Simulation summary

Formula & Symmetry & Method & Result \\
\hline
Fe6GaB2 & Immm & r2SCAN, harmonic & ratio of the lowest phonon gap's upper edge to its lower (1 if there is no gap) by r2SCAN 1.23; zero-point energy by r2SCAN 51.2 meV per atom; vibrational entropy at 298 K by r2SCAN 213.3 J/(mol K) \\
FeOsO$_{4}$ & I4$_{1}$md & r2SCAN+U & isochoric heat capacity (50 K) 12.0 J/(mol K); isochoric heat capacity (100 K) 39.6 J/(mol K); isochoric heat capacity (200 K) 85.8 J/(mol K); isochoric heat capacity (298 K) 111.0 J/(mol K); isochoric heat capacity (600 K) 137.4 J/(mol K); isochoric heat capacity (1000 K) 145.2 J/(mol K) \\